Computed values

Ge on the In site in BaInSnH in P3m1, no. 156 (site fraction 1/9) was studied in PET-OMat-S (machine-learned potential), where its ΔE_sub equals 0.43 eV.